r2SCAN with HSE06 band edges gives a ScSb contact on ZnO(0001) (remark: this method failed its lab check) an n-type barrier height of -1.02 eV and a p-type barrier height of 3.51 eV.
SCAN gives mercury indium sulfide thiospinel a formation enthalpy of -0.6 eV atom⁻¹.
DFT-r2SCAN gives Ca3HfPt4 (space group P4/mmm) an electronic density of states N(EF) with SO coupling of 0.43 per eV per atom and a cohesive energy including spin-orbit coupling of 5.06 eV atom⁻¹.
DFT-r2SCAN gives Mo₅As₂P₄ (space group P6̄m2) a Wulff-shape surface energy Σγ_hkl A_hkl/ΣA_hkl of 1.14 J/m^2, a dominant facet family's share of the equilibrium crystal shape (ECS) area of 61 %, a flatness of the Wulff construction of 3.18, an elongation of the Wulff shape of 1, a degree of sphericity of the equilibrium crystal habit of 0.74 and an E_f of a 5 nm nanoparticle of -0.376 eV atom⁻¹.
r2SCAN with HSE06 band edges predicts that a F atom occupying an O lattice site in B-type yttrium oxide (site 4i at 0.03 0 0.66) has an emission linewidth at room temperature for hole capture by the 0 charge state of 0.59 eV.
DFT (LDA) gives TiPtSe4 (space group P2/m) (at 1.5 GPa) a calculated band gap of 0.0 eV.
r2SCAN+rVV10 predicts that C₁₄H₁₁NO (space group P2₁) has a first-neighbor distance r(H–O) of 1.00 Å, a first-neighbor distance r(C–H) of 1.08 Å, a first-neighbor distance r(C–N) of 1.27 Å, a first-neighbor distance r(C–O) of 1.33 Å and a C–C nearest-neighbor distance of 1.37 Å.
DFT-r2SCAN gives TiMnRu₂ (space group P4/mmm) an EFG tensor eigenvalue Vzz for Ti of -0.28 ×10²¹ V/m², an electric field gradient asymmetry η at the titanium nucleus of 0.00, a magnitude of CQ(Ti) of 1.65 MHz, a Ti NQR frequency ν_NQR (highest line) of 0.354 MHz, an EFG tensor eigenvalue Vzz for Mn of 0.14 ×10²¹ V/m² and an electric field gradient asymmetry η at the manganese nucleus of 0.00.
DFT-HSE06 gives C₁₁H₁₁NO₃ (space group P1̄) a calculated band gap of 3.3 eV.
r2SCAN+rVV10 gives K2S (space group Fm-3m) a calculated band gap of 2.7 eV.
r2SCAN+rVV10 gives Cm₂CCl₂ (space group P3̄m1) a net magnetisation of 14 μB per formula unit, a magnetization of 1.42 T and a degree of spin polarisation at the Fermi energy of 100 %.
r2SCAN+rVV10 predicts that Pd₃P₂Se₆S₂ (space group P3̄m1) has a mean energy of the filled sulfur 3p states measured from the valence band edge of -2.26 eV.
PBEsol on HSE06 bands with spin–orbit coupling predicts that KLi₂As (space group R3m) has a directionally averaged electron mobility at room temperature of 156.9 cm² V⁻¹ s⁻¹, a basal-plane electron mobility at room temperature of 140.2 cm² V⁻¹ s⁻¹, an electron mobility μe in the c direction at room temperature of 190.3 cm² V⁻¹ s⁻¹, a 300 K hole mobility μp, avg. over crystal directions of 26.84 cm² V⁻¹ s⁻¹, a basal-plane hole mobility at room temperature of 39.29 cm² V⁻¹ s⁻¹ and a hole drift mobility μp (∥ c, T = 300 K) of 1.959 cm² V⁻¹ s⁻¹.
DFT-r2SCAN predicts that W on In2AsP(001) has an interface energy of 1.43 J/m^2.
DFT-r2SCAN gives Nb3Ni5Sb5 (space group C2) a pressure coefficient of the band gap dE_g/dP of 1.3 meV/GPa, a calculated band-gap deformation potential dE_g/d ln V of -0.16 eV, a calculated direct band gap deformation potential ∂Eg,dir/∂ln V of 0.17 eV and a modulus of hydrostatic compression of 123 GPa.
PBEsol+SOC predicts that Co₂Pt₂PdNi (space group P4mm) has an average DOS within approximately ±0.2 eV of the Fermi level of 1.143 states/eV per atom, a largest atomic spin magnetic moment of 1.872 μ_B and a maximum absolute local orbital moment of 0.093 μ_B.